## BeInAl2SiN5 (space group P21)
HSE06 results
atomic volume: 10 Å³/atom